Calculations on Cu2InGaTe4 in I-4 with PET-MAD-S 1.6+D3(BJ) (machine-learned potential) yield a unit cell volume of 452.4 Å³ and a number of formula units Z of 2.
With MACE-MPA-0 (machine-learned potential), we obtain for Ca2MgNi3H9 in P-3m1, No. 164 a unit cell volume (15 atoms) of 126.3 Å³.
Calculations on L12 MnPt3 in Pm-3m, No. 221 with r2SCAN yield a unit cell volume (Z = 1) of 59.76 Å³.
With HSE06, we obtain for Ba2SrZn3O6 in C2 a unit cell volume (Z = 2) of 390.4 Å³.
With r2SCAN, we obtain for Li3BaSr2P3 in R32, No. 155 a unit cell volume (hexagonal axes, 27 atoms) of 635.1 Å³ and a volume per atom of 23.52 Å³.
Calculations on CdInPSe in R3m, No. 160 with HSE06 yield a unit cell volume (hexagonal axes) of 326.5 Å³ and a number of formula units Z of 3.
With r2SCAN+rVV10, we obtain for Ca2RhSb2 in C2/m, No. 12 a unit cell volume (Z = 4) of 494.0 Å³.
With HSE06+D3, we obtain for carbon dioxide (CO2) in Pnma, No. 62 a unit cell volume of 185.2 Å³ and a number of formula units Z of 4.
Calculations on Mg2CdZn2O5 in R3m, No. 160 with BEEF-vdW yield a unit cell volume (hexagonal axes) of 399.9 Å³, a number of atoms in the cell of 30 and a volume per atom of 13.33 Å³.
Calculations on LaPtGe2 in Cmcm with r2SCAN yield a unit cell volume of 338.5 Å³ and a number of formula units Z of 4.
With r2SCAN+rVV10, we obtain for ZnBe2Se3 in Imm2, No. 44 a unit cell volume (12 atoms) of 224.5 Å³ and a volume per atom of 18.71 Å³.
With r2SCAN, we obtain for Y4ScSi2B8 in P4/mbm, No. 127 a unit cell volume of 409.5 Å³ and a number of atoms in the cell of 30.
With r2SCAN+rVV10, we obtain for Pd2CuAg in P4/mmm, No. 123 a unit cell volume of 115.3 Å³ and a number of atoms in the cell of 8.
Calculations on Ni2Pd5Te in C2/m with r2SCAN yield a unit cell volume (32 atoms) of 482.6 Å³.
With r2SCAN+rVV10, we obtain for Cs2Ta3SnSb4 in R-3m a unit cell volume (hexagonal axes) of 912.0 Å³ and a number of formula units Z of 3.
Calculations on Ca4AgSnN2 in Amm2, No. 38 with r2SCAN yield a unit cell volume of 341.7 Å³ and a number of atoms in the cell of 16.